Ag1 Ga8 Pd2 (space group #12); r2SCAN; gallium 4p occupation number per atom 2.0; occupied Ga 4p band center relative to the Fermi level -4.07 eV